{"compound": "Cu-Au-Ga compound CuAu3Ga2", "space_group": "Pmmn", "method": "DFT-r2SCAN", "average Bader charge of Cu [e]": 0.26, "average Bader charge of Au [e]": -0.53, "average Bader charge of Ga [e]": 0.67}
{"compound": "Y-Cu-Zn compound Y2Cu5Zn5", "space_group": "Pmmm", "method": "DFT-r2SCAN", "stiffness matrix element C44 [GPa]": 48.0, "stiffness matrix element C55 [GPa]": 54.1, "stiffness matrix element C66 [GPa]": 49.8}